According to r2SCAN+rVV10 with HSE06 band edges, a N-on-Te substitution in rhombohedral MgCdTeSe [R3m, rhombohedral] (at the chemical potential limit most favorable to the defect) has a formation energy in the 0 charge state with the Fermi level at the valence band maximum of 2.87 eV and a formation energy in the -1 charge state with the Fermi level at the valence band maximum of 2.98 eV. According to r2SCAN+rVV10, C7H9LiO9S [P-1] has an enthalpy of formation of -0.89 eV/atom. According to DFT (r2SCAN), ScMgZn2 [Fm-3m] has a DOS at E_F of 0.33 per eV per atom. At the DFT (r2SCAN) level, monoclinic Sc2Ti2O7 [C2/m, monoclinic] shows a mass per unit volume of 3.74 g/cc and an E_coh of 6.90 eV/atom. According to r2SCANh, rocksalt europium(II) sulfide [Fm-3m, cubic] has an elastic stiffness c33 of 131 GPa, an elastic stiffness c44 of 29.1 GPa and an elastic stiffness c66 of 29.1 GPa. Experiment gives it a C44 of 27.3 GPa (cubic, 77 K). According to r2SCAN+U, monoclinic VP2O6 [C2/c, monoclinic] has a distance to the convex hull of 16 meV atom⁻¹ and a mass per unit volume of 3.30 g/cc. At the mTASK level, FeNi2Ga [P4/mmm] (at 2.5 GPa) shows a total magnetic moment per atom of 0.96 Bohr magnetons per atom. As measured, FeNi2Ga (orthorhombic martensite) at ambient pressure has a saturation moment per atom of 0.792 μB (5 K). At the DFT (r2SCAN) level, an IrO2/Si(001) Schottky contact shows an areal energy density of the interface of -4.37 J m-2. According to r2SCAN+rVV10, monoclinic La3SbAsN [P21/m, monoclinic] has a 5p orbital population per Sb atom (occupied states) of 3.9, an occupied Sb 5p band centre relative to the VBM of -1.42 eV, a 4s orbital population per As atom (occupied states) of 1.5, an occupied As 4s band centre relative to the VBM of -9.85 eV, a 4p orbital population per As atom (occupied states) of 3.8 and an occupied As 4p band centre relative to the VBM of -1.89 eV. According to DFT (r2SCAN), monoclinic monocalcium aluminate [P21/m, monoclinic] has a high-frequency dielectric constant of 3.08, an ε_ion of 6.77, a refractive index n of 1.76, a double refraction of 0.020, a sub-bandgap reflectance of 0.075 and a clamped-ion polarisability of 7.07 Å³ per formula unit. As measured, CaAl2O4 (P21/c) has a refractive index of 1.643 (at 589 nm) and a size of the birefringence of 0.02 (single crystal, at 589 nm). At the DFT (PBEsol) level, rhombohedral Zn3GaAlS6 [R3m, rhombohedral] shows an enthalpy of formation of -0.80 eV/atom. At the r2SCAN+U level, SrMnTeO6 [P312] (at 300 K) shows a median heat-carrier MFP of 36 nm, a v_median of heat-carrying phonons of 2.9 km s⁻¹ and a median phonon lifetime (heat-carrying modes) of 13 ps.